With the study of adsorption in HSE06 (starting from r²SCAN's structures), we obtain for the (010) surface of monoclinic HfCeO$_4$ [C2/c, no. 15] a H$_2$O adsorption energy (HSE06) of -0.83 eV, a NH$_3$ adsorption energy (HSE06) of -0.76 eV and a ΔE$_{ad}$(H$_2$O) − ΔE$_{ad}$(NH$_3$) from hybrid DFT (HSE06) of -0.07 eV.